{"formula": "RuPt2AgCu4", "sg": "#166", "case": "(11-20) plane strained biaxially by +0.5%", "xc": "r2SCAN", "magnetic moment [μB/atom]": 0.3}
{"formula": "TiNb3Cr8", "sg": "P3m1", "xc": "r2SCAN", "magnetic moment [μB/atom]": 0.0}
{"formula": "Ga2SiTe5", "sg": "#84", "xc": "r²SCAN+rVV10", "magnetic moment [μB/atom]": 0.0}
{"formula": "TaFePt6", "sg": "P4/mmm", "xc": "r2SCAN", "magnetic moment [μB/atom]": 0.0}
{"formula": "Fe5CoNi", "sg": "#8", "case": "(100) in-plane biaxial strain of -4.5%, no out-of-plane cell relaxation", "xc": "optB88-vdW", "magnetic moment [μB/atom]": 2.1}
{"formula": "Ca5MgZn8O2N8", "sg": "R-3m", "xc": "r2SCAN", "magnetic moment [μB/atom]": 0.0}
{"formula": "NaMnAlO3", "sg": "R3m", "xc": "r²SCAN+U", "magnetic moment [μB/atom]": 0.0}
{"formula": "Ba6MgHf3RuOsO18", "sg": "#6", "xc": "r2SCAN", "magnetic moment [μB/atom]": 0.0}
{"formula": "Rb2MoCl6", "sg": "#166", "xc": "r²SCAN+U+rVV10", "magnetic moment [μB/atom]": 0.0}
{"formula": "mooihoekite Cu9Fe9S16", "xc": "r2SCAN", "magnetic moment [μB/atom]": 0.1}
{"formula": "La4Cd3Tl", "sg": "#166", "xc": "r2SCAN", "magnetic moment [μB/atom]": 0.2}
{"formula": "GdNi2P2", "sg": "#139", "case": "-1.6% uniaxial deformation along [100]", "xc": "r2SCAN", "magnetic moment [μB/atom]": 1.4}
{"formula": "Fe5Co6Al", "sg": "#71", "xc": "r2SCAN", "magnetic moment [μB/atom]": 2.1}
{"formula": "Li4CePu3S8", "sg": "#166", "xc": "r2SCAN", "magnetic moment [μB/atom]": 0.0}
{"formula": "ScAlTeO6", "sg": "P42nm", "xc": "HSEsol", "magnetic moment [μB/atom]": 0.0}
{"formula": "hcp Y", "sg": "P63/mmc", "xc": "r2SCAN", "magnetic moment [μB/atom]": 0.7}